DFT results

We ran r2SCAN on Ti2TaRh3 in P4/mmm and found that its calculated band gap with spin-orbit coupling is 0.00 eV.

We ran r2SCAN on ZrCo3Ge3 in Pnma and found that its volume is 14.0 Å³ per atom.

We ran PBEsol on AuMg5 in P-62m (remark: without LO-TO splitting) and found that its highest zone-center phonon frequency is 294 cm⁻¹.

We ran r2SCAN on Hf2TaSn in P4/mmm and found that its states at the Fermi level is 0.55 per eV per atom.

We ran HSE06 on Rb3HoEr2O6 in C2/m (remark: 4f levels left out) and found that its calculated least direct gap is 5.22 eV.

When CuIr3 in Cmmm (uniaxial strain ε = +2.4% along [100]) is calculated with HSE06, the calculated band gap is 0.00 eV.

When La4IrPtAu2 in P2/m is calculated with r2SCAN, the interband ε2 (3 eV) is 9.8 and the interband ε2 (5 eV) is 7.4.

When an I-42d CuAlS2(110)/F-43m BeSe(110) heterostructure is calculated with HSE06, the valence offset (film less substrate) is 0.09 eV.